DFT results

With DFT-r2SCAN, we obtain for CoS<sub>2</sub> (space group Pa-3) a nearest neighbours (S–S) of 2.10 Å and a nearest neighbours (Co–S) of 2.32 Å.

Calculations on Co<sub>3</sub>Ga (space group Fm-3m) with DFT-r2SCAN yield a nearest neighbours (Co–Co) of 2.46 Å and a nearest neighbours (Co–Ga) of 2.46 Å.

With r²SCAN+rVV10, we obtain for Li<sub>2</sub>GeBr<sub>4</sub> (space group Fdd2) a nearest neighbours (Li–Br) of 2.59 Å and a nearest neighbours (Ge–Br) of 2.67 Å.

Calculations on Sc5As2S (space group Pnma) with DFT-r2SCAN yield a nearest neighbours (Sc–S) of 2.47 Å and a nearest neighbours (Sc–As) of 2.77 Å.